DFT results

IrRh₂Al₃ in Cmmm, No. 65
functional: PET-OMAD-S (machine-learned potential)
unit cell volume: 158.2 Å³
number of formula units Z: 2

Fe₂NCl in C2, No. 5
functional: DFT (PBEsol)
unit cell volume: 100.6 Å³
number of atoms in the cell: 8

CsGeBrI₂ in P4/mmm, No. 123
functional: DFT (PBEsol)
volume of the unit cell: 189.1 Å³
number of atoms in the cell: 5
volume per atom: 37.81 Å³

K2BaOsO6 in Fm-3m
functional: DFT (r2SCAN)
conventional cell volume: 693.2 Å³
number of atoms in the cell: 40
volume per atom: 17.33 Å³

ordered Sn₀.₅Si₀.₅O₂ in I-4, No. 82
functional: revPBE
volume of the unit cell (12 atoms): 216.8 Å³

BaEr₃Ir₇Si₇ in P4/nmm, No. 129
functional: DFT (r2SCAN)
cell volume V (Z = 2): 653.4 Å³

ScNb₃ in P2/m, No. 10
functional: DFT (PBEsol)
cell volume (Z = 1): 73.37 Å³
volume per atom: 18.34 Å³

HfW3Mo2N6 in C2/m
functional: DFT (PBE)
unit-cell volume (24 atoms): 250.8 Å³
volume per atom: 10.45 Å³

Cd₂HfSnO₆ in I4/m, No. 87
functional: DFT (PBE)
unit cell volume (20 atoms): 259.0 Å³
volume per atom: 12.95 Å³

Zr₂TiSb₃ in R-3m, No. 166
functional: r2SCAN+rVV10
unit-cell volume (hexagonal axes, 18 atoms): 428.9 Å³

NaCu2VSe4 in P-42m
functional: DFT (r2SCAN)
unit cell volume: 220.0 Å³
number of atoms in the cell: 8
volume per atom: 27.50 Å³

MgPb₂SnSe₄ in P2/m, No. 10
functional: hybrid DFT (HSE06)
unit cell volume (Z = 1): 213.3 Å³